Simulation summary

La2NF (R-3m) was studied in DFT-r2SCAN, where its magnetic moment equals 0.00 μB per formula unit.
SrCaCo2N2 (P-4m2) was studied in DFT-r2SCAN, where its magnetic moment equals 0.00 μB/formula unit.
ZnSc2GaZrN5 (P3m1) was studied in DFT-r2SCAN, where its magnetic moment per formula unit equals 0.00 μB.
Within DFT-PBEsol, Sr2ThSi4O12 (P4/nbm) is found to have a magnetic moment per formula unit of 0.00 μB.
Within DFT-r2SCAN, Co₆TaScB₄ (P6/mmm) is found to have a total magnetic moment of 0.00 μB per formula unit.
Within r2SCAN+rVV10, In₉Mg (P-6m2) is found to have a magnetic moment per formula unit of 0.00 μB.
Mn₂NaKO₄ (Pmn2₁) was studied in r2SCAN+U+rVV10, where its net magnetic moment equals 0.00 μB/formula unit.
CaCuP (P63/mmc) was studied in r2SCAN+rVV10, where its total spin moment equals 0.00 μB/formula unit.